1. tetragonal Al₂Ir₂La (space group P4/nmm, tetragonal): r²SCAN total magnetic moment per formula unit 0.00 μB
2. tetragonal V₃C₂F (space group P4̄m2, tetragonal): PBE+U (remark: another spin order may be lower) net magnetic moment per formula unit 6.00 μB
3. hexagonal Zr₃MgN₄ (space group P6₃/mmc, hexagonal): r²SCAN net moment 0.00 μB per formula unit
4. tetragonal BiCeTe (space group P4/nmm, tetragonal): r²SCAN (remark: doubtful: the cells may be in different spin or electronic states, so their differences needn't come from the stated change; another spin order may be lower) total spin moment per formula unit 0.79 μB
5. tetragonal Pd₂Pt₃Fe₅ (space group P4/mmm, tetragonal): GGA-PBEsol (remark: another spin order may be lower) total spin moment 16.14 μB/formula unit
6. tetragonal Al₃Co₄ (space group I4/mmm, tetragonal): GGA-PBEsol (remark: doubtful; another spin order may be lower) net magnetic moment per formula unit 4.72 μB
7. rhombohedral Pd₃ZnO₇ (space group R3̄, rhombohedral): r²SCAN net magnetic moment per formula unit 0.00 μB
8. orthorhombic Mn₂VTiB₂ (space group Fmm2, orthorhombic): GGA-PBEsol (remark: another spin order may be lower) total magnetic moment 0.58 μB per formula unit